Calculated properties

Task: estimate the DFT (r2SCAN) result for ZnAuScY (F-43m).
Answer: Y 4d electron count per atom (filled states) 2.5, yttrium 4d band centre (filled states only, Fermi level at zero) -2.36 eV, Sc 3d electron count per atom (filled states) 1.8, scandium 3d band centre (filled states only, Fermi level at zero) -1.89 eV, Au 5d electron count per atom (filled states) 9.6 and gold 5d band centre (filled states only, Fermi level at zero) -5.13 eV

Task: estimate the DFT (r2SCAN) result for Ni4Ta3 (I4/mmm).
Answer: density of states at the Fermi level 0.47 per eV per atom

Q: What does DFT (r2SCAN) give for Al4Ir5Ti (P4/mmm)?
A: The unscreened intraband plasma energy is 4.74 eV, the smallest eigenvalue of the unscreened plasma frequency tensor is 4.62 eV, the αs (opaque sample) is 47 %, the T_vis of a 10 nm film is 30 %, the hyperbolic bandwidth is 0.00 eV and the average interband dielectric loss factor ε″ over the 800–2500 nm band is 23.

Task: estimate the r2SCAN+rVV10 result for C12H18N4O (P-1).
Answer: average QTAIM charge of C 0.25 e, average QTAIM charge of H 0.08 e, average QTAIM charge of O -1.20 e and average QTAIM charge of N -0.82 e

Q: What does DFT (r2SCAN) give for L12 Co3Cr (remark: doubtful: the cells may be in different spin or electronic states, so their differences needn't come from the stated change)?
A: The maximum local spin moment is 1.480 μ_B.

Task: estimate the DFT (r2SCAN) result for Ti3Mo2In (P4/mmm).
Answer: density of states at the Fermi level 0.82 per eV per atom

Task: estimate the DFT (r2SCAN) result for CuCrTi2 (P4/mmm).
Answer: optical absorption per unit volume of a small spherical particle in water between 400 and 700 nm 12 μm²/μm³ and optical absorption per unit volume of a small spherical particle in water between 700 and 1350 nm 5.8 μm²/μm³

Q: What does r2SCAN+rVV10 give for C12H4I4O2S4 (P-1) (at p = 4 GPa) (remark: without LO-TO splitting)?
A: The highest Γ-point phonon frequency is 3247 cm⁻¹.

Task: estimate the DFT (r2SCAN) result for PdIrCo (Pmmn).
Answer: optical absorption per unit volume of a small spherical particle in water between 400 and 700 nm 9.7 μm²/μm³ and optical absorption per unit volume of a small spherical particle in water between 700 and 1350 nm 2.4 μm²/μm³

Q: What does r2SCAN+rVV10 give for stannite ZnCu2SiTe4 (I-42m)?
A: The thermal pressure slope ∂Pth/∂T along a at 300 K is 1.6 MPa/K, the compressive thermal stress along b per unit temperature rise in a fixed cell at 300 K is 1.6 MPa/K and the c-axis thermal pressure coefficient at 300 K is 1.7 MPa/K.

Q: What does r2SCAN+rVV10 give for Cs2NaTbCl6 (Fm-3m) (remark: 4f moments left out)?
A: The magnetic moment per atom is 0.00 μ_B/atom.

Task: estimate the r2SCAN+rVV10 result for Ga2SiSe (Pna2_1).
Answer: compression modulus 66 GPa

Task: estimate the r2SCAN+rVV10 result for SnTl8O6 (R-3).
Answer: E_hull 56 meV/atom, cohesion energy 3.52 eV per atom, volumetric mass density 10 g/cc and heat of formation with spin-orbit effects included -0.827 eV per atom

Task: estimate the r2SCAN+rVV10 result for Fr5I2Cl3 (C2/m).
Answer: avg. Bader vol. (Fr) 46.0 Å³, avg. Bader vol. (I) 62.3 Å³ and avg. Bader vol. (Cl) 39.7 Å³

Task: estimate the DFT (r2SCAN) result for TiScS3 (C2/m).
Answer: N_3d(EF) of Sc in states/(eV·Sc atom) 0.19, N_3d(EF) of Ti in states/(eV·Ti atom) 0.97 and N_3p(EF) of S in states/(eV·S atom) 0.052

Q: What does DFT (r2SCAN) give for CuGeO3 (R3c)?
A: The reflectance at 589 nm is 17.30 %, the refractive index at 589 nm is 2.277, the imaginary part of the refractive index at 589 nm is 0.524, the refractive index at 193 nm is 1.908 and the imaginary part of the refractive index at 193 nm is 0.512.

Task: estimate the DFT (r2SCAN) result for VAg7F12 (R-3).
Answer: valence band effective density of states Nv at 300 K 3.2e+20 cm^-3, spacing between the uppermost valence band and the next one of like spin 0.05 eV and splitting between the highest spin-up and highest spin-down valence states 0.07 eV

Q: What does DFT (r2SCAN) give for SnPdS (P2_13) (at 600 kelvin)?
A: The median mean free path Λ of thermal energy carriers is 67 nm, the κ-weighted median phonon speed is 2.3 km/s and the median lifetime of heat-carrying phonons is 29 ps.

Task: estimate the r2SCAN+rVV10 result for amorphous silicon lanthanum aluminum oxynitride (Si0.65La0.3Al0.05O1.35N0.317) (remark: a learned potential made the glass).
Answer: average Born effective charge of Al 2.76 e, average Born effective charge of La 3.96 e, average Born effective charge of N -2.31 e, average Born effective charge of O -1.99 e and average Born effective charge of Si 3.21 e

Task: estimate the DFT (r2SCAN) result for Mn3Ti3Ge2Si (P-62m).
Answer: μ_0M_s 0.67 T and DOS spin polarization at EF 45 %

Task: estimate the DFT (r2SCAN) result for YAsO (Imm2).
Answer: Y 4d electron count per atom (filled states) 1.3, yttrium 4d band centre (filled states only, Fermi level at zero) -4.89 eV, As 4s electron count per atom (filled states) 1.7, arsenic 4s band centre (filled states only, Fermi level at zero) -11.19 eV, As 4p electron count per atom (filled states) 3.4 and arsenic 4p band centre (filled states only, Fermi level at zero) -3.38 eV

Q: What does DFT (r2SCAN) give for Sc2PtSi (P21/m)?
A: The Im ε_inter at ħω = 0.5 eV is 39, the Im ε_inter at ħω = 0.75 eV is 39, the Im ε_inter at ħω = 1 eV is 38, the Im ε_inter at ħω = 1.25 eV is 29, the Im ε_inter at ħω = 1.5 eV is 25 and the Im ε_inter at ħω = 2 eV is 19.

Q: What does DFT (r2SCAN) give for AgAsS2 (C2/c)?
A: The EFG tensor eigenvalue Vzz for As is -18.0 ×10²¹ V/m², the As quadrupolar asymmetry parameter ηQ is 0.31, the magnitude of the As quadrupole coupling constant is 136 MHz and the frequency of the uppermost As NQR line is 68.8 MHz.

Task: estimate the PET-OMAD-S (machine-learned potential) result for LaYGaSi (F-43m).
Answer: lowest optical phonon frequency at Γ (imaginary shown as negative) 131.7 cm⁻¹